First-principles data

At the r²SCAN level, BiAg8Se6 in R-3 shows a D(EF) with spin-orbit interaction of 0.65 per eV per atom. According to r²SCAN, Ir2TaZrLa in I-4m2 has a D(EF) with spin-orbit interaction of 0.56 per eV per atom and a SOC-corrected cohesive energy of 6.73 eV per atom. According to r²SCAN, In9Ir4Sc11 in Cmmm has a D(EF) with spin-orbit interaction of 0.45 per eV per atom. According to r²SCAN+rVV10, BaBiAs in C2/m has a D(EF) with spin-orbit interaction of 0.21 per eV per atom. According to r²SCAN, Os3W in P63/mmc has a D(EF) with spin-orbit interaction of 0.85 per eV per atom and a SOC-corrected cohesive energy of 7.80 eV per atom. According to r²SCAN, PtCuO4 in I41md has a D(EF) with spin-orbit interaction of 0.23 per eV per atom and a SOC-corrected cohesive energy of 3.93 eV per atom. According to r²SCAN, CuRhNiSb in F-43m has a D(EF) with spin-orbit interaction of 0.60 per eV per atom. At the r²SCAN+rVV10 level, SnInSe in I4/mmm shows a D(EF) with spin-orbit interaction of 0.30 per eV per atom.